r2SCAN run on Ba3Ir2O9 (R-3c) finished: distance to the next valence band of its spin = 0.00 eV
vdW-DF2 run on cubic KF (potassium fluoride) (Fm-3m, No. 225) finished: longitudinal speed of sound = 4.90 km/s, transverse speed of sound = 2.76 km/s, Debye temperature = 332 K; vs observed: longitudinal speed of sound 4.63 km/s (NaCl structure, polycrystal, derived from elastic constants and density, VRH average), transverse speed of sound 2.55 km/s (rock salt, polycrystal), Debye temperature 336 K (cubic)
r2SCAN run on triclinic Na2Au2Ba2TeSe3 (P1, No. 1) finished: static dielectric constant = 10.7
PBEsol run on tetragonal Li2MgGeSe4 (I-4, No. 82) finished: static dielectric constant = 7.9
r²SCAN+rVV10 with dielectric-dependent hybrid r²SCAN band edges run on F-43m CdTe(110)/P-4m2 InGaSb2(112) [zincblende (110)] interface, fit 2 (remark: not checked against measurements) finished: valence offset (film less substrate) = -1.00 eV, conduction offset (film less substrate) = 0.56 eV
r²SCAN+SOC run on Ag2HgGeTe2S2 (C2), holes (remark: The undoped crystal's own electrons and holes change the coefficient by 10 μV/K or more up to 10¹⁹ per cm³ at 600 K and up to 10²⁰ at 900 K, and the second set's often at heavier doping and lower temperature too. Those values, of which some even have their sign reversed, hang on the gap, and on giving electrons and holes the same relaxation time. r2SCAN usually makes a gap too narrow. HSE06 gives these bands a gap of 0.75 eV) finished: highest power factor over relaxation time (300 K) = 17 ×10¹⁰ W/(m K² s), highest power factor over relaxation time (600 K) = 38 ×10¹⁰ W/(m K² s), highest power factor over relaxation time (900 K) = 52 ×10¹⁰ W/(m K² s)
r²SCAN+rVV10 run on hexagonal Ba6GaSb2 (P-62m, No. 189) finished: nearest neighbours (Ba–Sb) = 3.46 Å, nearest neighbours (Ba–Ga) = 3.47 Å
r2SCAN run on orthorhombic CoNi2Ir (Pmm2, No. 25) finished: absorption of a small sphere in water (400 to 700 nm) = 9.9 μm²/μm³, absorption of a small sphere in water (700 to 1350 nm) = 3.0 μm²/μm³
r2SCAN run on cubic Ti4As3 (I-43d, No. 220) finished: lattice constant a = 7.668 Å
HSE06 run on ZrxCe1−xO2 (x = 0.625) (P42/nmc, No. 137), random-alloy phase finished: theoretical band gap with spin-orbit coupling = 3.59 eV
r2SCAN run on tetragonal LaCu2Ge2 (001) surface (I4/mmm, No. 139), outermost layer Ge, subsurface 2 Cu finished: work function = 4.81 eV
r2SCAN run on tetragonal InSb2O4Br (P4/mmm, No. 123) finished: volume = 15.8 Å³ per atom
r²SCAN+rVV10 run on InGaP2S8 (P222) finished: field gradient Vzz (In) = -9.73 ×10²¹ V/m², field gradient's asymmetry (In) = 0.25, quadrupole coupling size (In) = 182 MHz, highest NQR line (In) = 30.1 MHz, field gradient Vzz (Ga) = -3.41 ×10²¹ V/m², field gradient's asymmetry (Ga) = 0.92
r²SCAN+U run on CaBiCr2O8 (F222) finished: mean Bader charge (Ca) = 1.66 e, mean Bader charge (Bi) = 2.15 e, mean Bader charge (Cr) = 2.15 e, mean Bader charge (O) = -1.01 e
r²SCAN and r²SCAN+rVV10 run on monoclinic SnGeS3 (P21/c, No. 14) finished: highest polar longitudinal frequency = 439 cm-1
r2SCAN run on RhPt3Zn4 (P4/mmm) finished: field gradient Vzz (Zn) = -0.26 ×10²¹ V/m², field gradient's asymmetry (Zn) = 0.38, quadrupole coupling size (Zn) = 0.773 MHz, highest NQR line (Zn) = 0.226 MHz
r²SCAN with HSE06 band edges run on MgGeN2 (Cm), Ge vacancy, site 2a at 0.75 0 0.27 (remark: further charges may be stable) finished: unpaired electrons (charge +2) = 0.00, unpaired electrons (charge +1) = 1, unpaired electrons (charge 0) = 0.00, unpaired electrons (charge -1) = 1, unpaired electrons (charge -2) = 2, unpaired electrons (charge -3) = 1
r2SCAN run on monoclinic IrSb2 (P21/c, No. 14) finished: shear modulus = 82 GPa, Young's modulus = 204 GPa
r2SCAN run on tetragonal Li2RuO4 (P4122, No. 91) finished: mean Bader basin volume (Li) = 3.1 Å³, mean Bader basin volume (Ru) = 9.4 Å³, mean Bader basin volume (O) = 14.3 Å³
PBEsol run on calcite-type iron carbonate finished: spin moment of Fe = 3.31 μB; vs observed: ordered moment 5 μB (calcite type, for Fe, neutron diffraction)
r2SCAN run on tetragonal LaMnTiSi2 (I-4m2, No. 119) (remark: doubtful) finished: magnetic moment = 0.44 μB per atom
r²SCAN+rVV10 run on monoclinic NiV2Te6 (C2/m, No. 12) finished: elastic constant (C46) = -6.5 GPa
r²SCAN+rVV10 shifted to the HSE06 gap run on orthorhombic CsHgNpTe3 (Cmcm, No. 63) finished: refractive index at long wavelengths = 2.67, electronic permittivity = 7.13, refractive index at 589 nm = 3.18, birefringence at long wavelengths = 0.277, birefringence at 589 nm = 0.927, onset of direct absorption at 1 per μm = 1.88 eV
r²SCAN+rVV10 run on CdS1−xSex (x = 0.636) (P63mc, No. 186), random-alloy phase finished: volume = 27.1 Å³ per atom